DFT results

We ran r2SCAN meta-GGA on W2BC2 [Imm2] and found that its conventional cell volume is 93.76 Å³ and its number of formula units Z is 2.

We ran PET-OMat-S (machine-learned potential) on SnSe2 [Fd-3m] and found that its conventional cell volume (Z = 16) is 1335 Å³.

When hafnium zirconium nitride (Hf4ZrN5) [R-3m] is calculated with DFT (PBEsol), the conventional cell volume (hexagonal axes) is 343.6 Å³ and the number of formula units Z is 3.

We ran PET-OMAD-S (machine-learned potential) on the Ca-Zn-Ga compound CaZnGa3 [I-4m2] and found that its conventional cell volume (10 atoms) is 187.6 Å³.

When Si2O(BO3)2 [R-3] is calculated with r2SCAN meta-GGA, the conventional cell volume (hexagonal axes, 33 atoms) is 436.3 Å³.

When FeTi2S2Se2 [C2/m] is calculated with GFN1-xTB (tight binding) (remark: doubtful: it relaxed to a cell whose proportions differ from the given one's by over 8%), the conventional cell volume (Z = 2) is 225.7 Å³.

We ran r2SCAN meta-GGA on Zn7S4Te3 [R3m] and found that its conventional cell volume (hexagonal axes) is 977.3 Å³ and its number of formula units Z is 3.

We ran r2SCAN+rVV10 on Cu2HgSnSe2S2 [C2] and found that its conventional cell volume (Z = 2) is 361.8 Å³.

We ran r2SCAN meta-GGA on ZrNbMo2Cr4C4 [I4mm] and found that its conventional cell volume is 276.1 Å³ and its number of atoms in the cell is 24.

We ran MACE-MPA-0 (machine-learned potential) on MnCo3Ni [Cm] and found that its conventional cell volume (10 atoms) is 112.7 Å³.

We ran r2SCAN meta-GGA on CaAl2SiS6 [P1] and found that its conventional cell volume is 230.6 Å³ and its number of formula units Z is 1.

When nickel gold oxide (NiAu2O2) [R-3m] is calculated with r2SCAN meta-GGA, the conventional cell volume (hexagonal axes) is 191.4 Å³ and the number of atoms in the cell is 15.